Simulation summary

## AgPt2BiO4 (I4/mmm)
PBE results
volume of the conventional unit cell (Z = 2): 232.9 Å³

## NbSiO₄ (Pnma)
r²SCAN results
unit cell volume (48 atoms): 554.9 Å³
volume per atom: 11.56 Å³

## tantalum oxide Ta₂O₅ (Pbam)
PBEsol results
conventional cell volume: 243.5 Å³
number of formula units Z: 2

## chalcopyrite MgGeP₂
CHGNet 0.3.0 (machine-learned potential) results
unit cell volume: 361.0 Å³
number of atoms in the cell: 16

## Cs2UO4 (I4/mmm)
MACE-MPA-0 (machine-learned potential) results
unit-cell volume: 304.0 Å³
number of formula units Z: 2

## intermetallic CrGa₁₂ (Im3̄)
HSE06 results
unit cell volume (26 atoms): 426.9 Å³

## AsSbSTe₂ (R3m)
LDA results
volume of the conventional unit cell (hexagonal axes): 396.0 Å³
number of formula units Z: 3
volume per atom: 26.40 Å³

## scandium tin oxide ScSnO₂ (R3̄m)
r²SCAN results
volume of the conventional unit cell (hexagonal axes, 12 atoms): 178.4 Å³

## calcium silver gallium germanide CaAg₂GaGe (I4mm)
PBEsol results
conventional cell volume (Z = 2): 199.0 Å³

## scandium titanium tungsten carbide ScTiWC₃ (P3m1)
r²SCAN results
conventional cell volume: 64.98 Å³
number of atoms in the cell: 6

## cesium yttrium niobium oxide Cs₃YNb₂O₈ (P3̄m1)
r²SCAN results
unit cell volume: 287.8 Å³
number of formula units Z: 1

## W9O25Cl4 (P2)
r²SCAN results
conventional cell volume: 1674 Å³
number of formula units Z: 2
volume per atom: 22.02 Å³